Simulation summary

NiIrSi [Pnma] by r²SCAN → unit cell volume 144.6 Å³, number of formula units Z 4, volume per atom 12.05 Å³
HfZrMoN3 [P63mc] by PET-OMat-S (machine-learned potential) → unit cell volume 134.5 Å³, number of formula units Z 2
CoPt2Cu [Pmmm] by PBEsol → unit cell volume 52.49 Å³, number of atoms in the cell 4
Ti3NbAl4 [Pm] by HSE12+SOC → unit cell volume 128.1 Å³, number of atoms in the cell 8
Co2NiCu [R3m] by EAM (force field) → unit cell volume (hexagonal axes) 134.9 Å³, number of atoms in the cell 12
inverse perovskite Ca3SnO by MACE-MPA-0 (machine-learned potential) → unit cell volume (Z = 1) 115.5 Å³, volume per atom 23.09 Å³
Y8Rh3Pd21 [P4/mmm] by r²SCAN → unit cell volume 1092 Å³, number of atoms in the cell 64
TiRh4Al5 [P4/mmm] by r²SCAN → unit cell volume 138.0 Å³, number of atoms in the cell 10
AlZr [P4/nmm] by r²SCAN → unit cell volume (4 atoms) 77.81 Å³
AuAg4In [P2/m] by PBEsol → unit cell volume 104.5 Å³, number of atoms in the cell 6
rock salt neodymium(II) oxide by rSCAN → unit cell volume (8 atoms) 125.6 Å³
La3Ta2N3O4 [I-4m2] by r²SCAN → unit cell volume 339.3 Å³, number of formula units Z 2, volume per atom 14.14 Å³
Ag3NbS3Se [R3m] by LDA → unit cell volume (hexagonal axes) 607.0 Å³, number of formula units Z 3, volume per atom 25.29 Å³
Mn2AlB4 [Immm] by r²SCAN → unit cell volume 117.6 Å³, number of formula units Z 2, volume per atom 8.400 Å³
C2H6IAs [Pbca] by r²SCAN+D3(BJ) → unit cell volume 1113 Å³, number of atoms in the cell 80
Ba2OsRhO6 [R-3] by PBEsol → unit cell volume (hexagonal axes) 387.3 Å³, number of atoms in the cell 30
Ti4CrFe2Ni [R3m] by PET-OMat-S (machine-learned potential) → unit cell volume (hexagonal axes, 24 atoms) 316.8 Å³
ordered Hf0.5Ti0.5 [C2] by PET-OMAD-S (machine-learned potential) → unit cell volume (12 atoms) 230.9 Å³, volume per atom 19.24 Å³
Co2Si3Ge [Pn-3m] by PBEsol → unit cell volume 155.3 Å³, number of formula units Z 2
MgSi4O9 [P-1] by HSE06 → unit cell volume (28 atoms) 437.6 Å³
Na6CS [P-6m2] by LDA → unit cell volume 158.5 Å³, number of formula units Z 1, volume per atom 19.82 Å³
strontium dodecaaluminate (SrAl12O19) [P63mc] by r²SCAN → unit cell volume 591.4 Å³, number of atoms in the cell 64
YZnIn [Imma] by PBE → unit cell volume 268.7 Å³, number of atoms in the cell 12
LiZn2Ge [Fm-3m] by r²SCAN → unit cell volume (Z = 4) 247.8 Å³
Mg2Mn2OF6 [Fd-3m] by PBE+U → unit cell volume 1035 Å³, number of atoms in the cell 88
BaCa2LaIr [P4/mmm] by MACE-MPA-0 (machine-learned potential) → unit cell volume 191.0 Å³, number of atoms in the cell 5, volume per atom 38.20 Å³
V4W [R-3m] by r²SCAN → unit cell volume (hexagonal axes) 206.7 Å³, number of formula units Z 3, volume per atom 13.78 Å³
V4Re [I4/m] by r²SCAN → unit cell volume 134.4 Å³, number of formula units Z 2
LaRhAl4Si2 [P4/mmm] by r²SCAN → unit cell volume 145.1 Å³, number of formula units Z 1
IrRh7 [Fm-3m] by PBEsol → unit cell volume (32 atoms) 434.1 Å³
AgAuInBSe4 [I-4] by SCAN+rVV10 → unit cell volume 363.2 Å³, number of formula units Z 2, volume per atom 22.70 Å³
witherite (BaCO3) [Pnma] by revPBE → unit cell volume 328.6 Å³, number of atoms in the cell 20